DFT results

Within r²SCAN+rVV10, La4TeS3 in P63/mmc is found to have a band center ε_5p − E<sub>F</sub> of occupied Te states of -3.47 eV, a n(S 3p) per atom summed over filled states of 4.5 and a band center ε_3p − E<sub>F</sub> of occupied S states of -4.67 eV.
Ag<sub>6</sub>BiCl<sub>12</sub> in R-3, no. 148 was studied in r²SCAN+rVV10, where its band center ε_3p − E<sub>F</sub> of occupied Cl states equals -2.70 eV.
Within r²SCAN+rVV10, KNiNpSe<sub>3</sub> in P2<sub>1</sub>/m, no. 11 is found to have a band center ε_5f − E<sub>F</sub> of occupied Np states of -0.76 eV, a n(Se 4p) per atom summed over filled states of 4.6 and a band center ε_4p − E<sub>F</sub> of occupied Se states of -2.87 eV.
Within r²SCAN+rVV10, Ga2Te3 in Cm is found to have a band center ε_5p − E<sub>F</sub> of occupied Te states of -2.71 eV.